First-principles data

Crystal & Space group & Theory & Bulk modulus [GPa] \\
\hline
monoclinic Co₅Ga & C2/m & r2SCAN & 189 \\